First-principles data

r²SCAN predicts that Ni3Ga2Al (space group P-3m1, no. 164) has a distance between the nearest nickel and gallium atoms of 2.47 Å and a distance between the nearest nickel and aluminum atoms of 2.49 Å.
r²SCAN gives Ni3PdGe4 (space group Pm, no. 6) an absorptive part of the interband relative permittivity at 3 eV of 15 and an absorptive part of the interband relative permittivity at 5 eV of 11.
r2SCAN+rVV10 with HSE06 band edges gives Fm-3m KCl(100) on Pm-3m KHgF3(100) a valence band offset (KCl relative to KHgF3) of -0.948 eV and a conduction band offset (KCl relative to KHgF3) of 3.48 eV.
r²SCAN gives ErPd2Si (space group Pnma, no. 62) a B0 of 142 GPa.